First-principles data

When interstitial Hf in Hf3O3N2 in Cmcm is calculated with r²SCAN with HSE06 band edges (remark: further charges may be stable), the transition level above valence band (+1/0) is 3.35 eV and the transition level below conduction band (+1/0) is 1.23 eV.

We ran HSE on Al₄FeCr₃ in P4/mmm, tetragonal (remark: not the ground state) and found that its density of states within about 0.2 eV of the Fermi level is 0.269 states/eV per atom, its spin polarisation near the Fermi level is 21.43 % and its largest spin moment on one atom is 3.651 μB.

We ran r²SCAN on IrMgBa₃O₆ in R3̄c, rhombohedral and found that its elastic constant (C11) is 183 GPa, its elastic constant (C12) is 87.7 GPa, its elastic constant (C13) is 55.1 GPa, its elastic constant (C33) is 216 GPa, its elastic constant (C44) is 38.4 GPa and its elastic constant (C14) is 1.8 GPa.

We ran r²SCAN+rVV10 on SnScRbI₆ in P312, trigonal and found that its mean electron mass is 18.00 m_e.

We ran r²SCAN+rVV10 on the (010) facet of C₁₀H₈Br₄CdN₂ in P2₁/c, monoclinic (H-terminated, with Br, C (out of CN), half a layer of C, H, half a layer of C, half a layer of C, H, half a layer of C, N (out of CN), H and Br beneath, from the bulk band edges) and found that its surface ionization energy is 5.22 eV.

When YZr2Co9 in R-3m is calculated with r²SCAN + spin-orbit coupling, the magnetic anisotropy constant is 1.21 MJ/m³, the magnetic anisotropy energy is 0.14 meV per magnetic atom, the magnetic anisotropy field is 3.8 T, the magnetic hardness parameter is 1.52, the bound on the energy product is 131 kJ/m³ and the spin magnetisation is 0.81 T.

When Hf4CO in I41md is calculated with MS0, the density of states within about 0.4 eV of the Fermi level is 0.406 states/eV per atom.

We ran PET-OMat-S (machine-learned potential) on Nb₃BC₃ in Imm2, orthorhombic and found that its lowest optical phonon at the zone centre (negative if imaginary) is 92.86 cm⁻¹.